Computed values

Tl<sub>2</sub>Pt(IO<sub>3</sub>)<sub>6</sub> (R-3, #148) by DFT-r2SCAN → energy above the hull (EAH) 0.0 meV per atom, cohesive energy (E<sub>coh</sub>) 2.96 eV/atom, D<sub>calc</sub> 6.35 g/cm3, formation energy per atom including spin-orbit coupling -0.399 eV/atom
CsYGeCl<sub>6</sub> (P312, #149) by r2SCAN+rVV10 → energy above the hull (EAH) 63 meV per atom, cohesive energy (E<sub>coh</sub>) 3.93 eV/atom, D<sub>calc</sub> 2.70 g/cm3
Sr<sub>7</sub>Y<sub>6</sub>SeF<sub>30</sub> (R-3, #148) by DFT-r2SCAN → energy above the hull (EAH) 0.0 meV per atom, cohesive energy (E<sub>coh</sub>) 5.82 eV/atom, D<sub>calc</sub> 5.01 g/cm3
K2LiCrCl6 (P-3m1) by r2SCAN+U+rVV10 → energy above the hull (EAH) 0.0 meV per atom, D<sub>calc</sub> 2.46 g/cm3
Rb<sub>3</sub>Pu<sub>3</sub>NbS<sub>8</sub> (R-3m, #166) by r2SCAN+rVV10 → energy above the hull (EAH) 80 meV per atom, cohesive energy (E<sub>coh</sub>) 4.75 eV/atom, D<sub>calc</sub> 5.20 g/cm3, formation energy per atom including spin-orbit coupling -1.746 eV/atom
CaMg<sub>5</sub>As<sub>4</sub> (P-3m1, #164) by DFT-r2SCAN → energy above the hull (EAH) 17 meV per atom, cohesive energy (E<sub>coh</sub>) 3.16 eV/atom, D<sub>calc</sub> 3.45 g/cm3
PuO(AsO<sub>4</sub>) (C2/c, #15) by DFT-r2SCAN → energy above the hull (EAH) 35 meV per atom, cohesive energy (E<sub>coh</sub>) 5.04 eV/atom, D<sub>calc</sub> 6.05 g/cm3, formation energy per atom including spin-orbit coupling -2.185 eV/atom
BiPaO<sub>4</sub> (I4<sub>1</sub>/amd, #141) by DFT-r2SCAN → energy above the hull (EAH) 17 meV per atom, cohesive energy (E<sub>coh</sub>) 6.17 eV/atom, D<sub>calc</sub> 10.21 g/cm3, formation energy per atom including spin-orbit coupling -2.750 eV/atom
BaTaSbS<sub>6</sub> (P312, #149) by r2SCAN+rVV10 → energy above the hull (EAH) 97 meV per atom, cohesive energy (E<sub>coh</sub>) 4.56 eV/atom, D<sub>calc</sub> 4.31 g/cm3, formation energy per atom including spin-orbit coupling -1.022 eV/atom
PbCd<sub>2</sub>UO<sub>6</sub> (R-3, #148) by DFT-r2SCAN → energy above the hull (EAH) 53 meV per atom, cohesive energy (E<sub>coh</sub>) 4.80 eV/atom, D<sub>calc</sub> 8.21 g/cm3, formation energy per atom including spin-orbit coupling -2.044 eV/atom
beta-BeO by DFT-r2SCAN → energy above the hull (EAH) 15 meV per atom, cohesive energy (E<sub>coh</sub>) 6.28 eV/atom, D<sub>calc</sub> 2.92 g/cm3 [observed: density = 2.69 g/cm³ (rutile, high-temperature form, above about 2050 C); BeO (P63mc): cohesive energy = 1172 kJ/mol, or 6.073 eV per atom (heats of formation)]
Bi3O4F (R-3m) by DFT-r2SCAN → energy above the hull (EAH) 32 meV per atom, cohesive energy (E<sub>coh</sub>) 3.89 eV/atom, D<sub>calc</sub> 9.37 g/cm3, formation energy per atom including spin-orbit coupling -1.321 eV/atom
CsIBr<sub>2</sub> (R-3m, #166) by r2SCAN+rVV10 → energy above the hull (EAH) 122 meV per atom, cohesive energy (E<sub>coh</sub>) 2.31 eV/atom, D<sub>calc</sub> 2.94 g/cm3, formation energy per atom including spin-orbit coupling -1.014 eV/atom [observed: CsIBr2 (phase not stated): density = 4.25 g/cm³ (orthorhombic)]
RbCr3Se3 (P63/m) by DFT-r2SCAN → energy above the hull (EAH) 0.0 meV per atom, cohesive energy (E<sub>coh</sub>) 3.54 eV/atom, D<sub>calc</sub> 4.66 g/cm3
C12H8Eu2N4O14 (C2/c) by r2SCAN+rVV10 → energy above the hull (EAH) 109 meV per atom, cohesive energy (E<sub>coh</sub>) 5.44 eV/atom, D<sub>calc</sub> 2.74 g/cm3
CaYF<sub>5</sub> (C2/c, #15) by DFT-r2SCAN → energy above the hull (EAH) 51 meV per atom, cohesive energy (E<sub>coh</sub>) 5.85 eV/atom, D<sub>calc</sub> 4.21 g/cm3